* CsHICl (space group Pbcm, No. 57): r²SCAN+rVV10 formation energy per atom -1.22 eV per atom
* Fe4Co3Al (space group R-3m, No. 166): PBE formation energy per atom -0.17 eV per atom
* Cs2SiAsP (space group C2/m, No. 12): r²SCAN+rVV10 formation energy per atom -0.63 eV per atom
* Pb2(BO3)F (space group P3m1, No. 156): PBEsol formation energy per atom -1.87 eV per atom